First-principles data

tetragonal FeRu [P4/mmm]
functional: DFT (r2SCAN)
minimum Fe–Ru interatomic distance: 2.57 angstrom

Sc3Cu4Si4 [Immm]
functional: DFT (r2SCAN)
interband imaginary permittivity ε″ at 0.5 eV: 38
interband imaginary permittivity ε″ at 0.75 eV: 22
interband imaginary permittivity ε″ at 1 eV: 19
interband imaginary permittivity ε″ at 1.25 eV: 17
interband imaginary permittivity ε″ at 1.5 eV: 20
interband imaginary permittivity ε″ at 2 eV: 21

orthorhombic ScPt$_{2}$Al [Pmmm]
functional: DFT (r2SCAN)
interband imaginary permittivity ε″ at 0.5 eV: 25
interband imaginary permittivity ε″ at 0.75 eV: 26
interband imaginary permittivity ε″ at 1 eV: 23
interband imaginary permittivity ε″ at 1.25 eV: 18
interband imaginary permittivity ε″ at 1.5 eV: 15
interband imaginary permittivity ε″ at 2 eV: 15

high-pressure clinoenstatite (MgSiO$_{3}$), hydrogen incorporated on the oxygen sublattice (HO) (4-fold site), 1-in-24 replacement
functional: TM
remark: doubtful: it includes the strain energy of another functional's geometry
substitution energy E$_{sub}$: 7.3 eV

tetragonal BaAu$_{2}$GaSi [P4/nmm]
functional: DFT (r2SCAN)
small-sphere absorption in water over the 400–700 nm range: 24 μm²/μm³
small-sphere absorption in water over the 700–1350 nm range: 6.4 μm²/μm³

cubic HfRu$_{3}$B [Pm$\bar{3}$m]
functional: MACE-MPA-0 (machine-learned potential)
formation energy from the elements: -0.5 eV atom⁻¹

monoclinic ordered NbRhSn$_{0.5}$Ge$_{0.5}$ [Pm]
functional: DFT (r2SCAN)
per-atom electron population of the occupied Sn(5p) states: 2.9
VBM-referenced center of mass of the occupied Sn 5p partial DOS: -2.61 eV
per-atom electron population of the occupied Ge(4s) states: 1.4
VBM-referenced center of mass of the occupied Ge 4s partial DOS: -8.66 eV
per-atom electron population of the occupied Ge(4p) states: 3.0
VBM-referenced center of mass of the occupied Ge 4p partial DOS: -2.69 eV

orthorhombic Gd$_{2}$Mn$_{2}$Ni$_{5}$Cu$_{3}$ [Cmcm], transition: Curie
functional: r2SCAN+U linear response, Monte Carlo
Curie temperature from linear-response exchange parameters: 616 K